Simulation summary

Sn3TeS8 (R-3m) by r2SCAN+rVV10 (remark: without LO-TO splitting) → highest phonon wavenumber at q = 0 (without LO–TO splitting) 339 cm⁻¹
ScHfCo2 (Fm-3m) by r2SCAN meta-GGA → imaginary part of the interband dielectric function at 0.5 eV 4.3, imaginary part of the interband dielectric function at 0.75 eV 3.4, imaginary part of the interband dielectric function at 1 eV 3.9, imaginary part of the interband dielectric function at 1.25 eV 9.0, imaginary part of the interband dielectric function at 1.5 eV 13, imaginary part of the interband dielectric function at 2 eV 13
W₆RuPt (Pm3̄, no. 200) by r2SCAN meta-GGA → total magnetic moment per atom 0.00 μ_B/atom
CaAu₄In (Cmmm, no. 65) by r2SCAN meta-GGA → mean Bader atomic volume of calcium 11.9 Å³, mean Bader atomic volume of gold 22.6 Å³, mean Bader atomic volume of indium 17.1 Å³